DFT results

Task: estimate the PBEsol result for Ti₂W₃ (R3̄m, no. 166) (+1% biaxial strain in the (0001) plane).
Answer: density of states within about 0.2 eV of the Fermi energy 1.151 states/eV per atom, elastic strain energy 3.186 meV atom⁻¹ and mean in-plane normal stress in the tension-positive convention 3.254 GPa

Q: What does SCAN+rVV10 give for Cs₂Li₂O₄Rh (Immm, no. 71) (+3% biaxial strain in the (001) plane)?
A: The magnetization M is 0.11 μB/atom.